Calculated properties

DFT-r2SCAN gives LiCu2VO4 (space group P-42m) an enthalpy of formation of -1.74 eV per atom. r2SCAN+U+rVV10 predicts that RbMnCl4 (space group Amm2, no. 38) has a theoretical density of 2.77 g/cm³, a formation energy with respect to competing phases of 83 meV per atom and an electronic DOS g(EF) of 0.10 per eV per atom.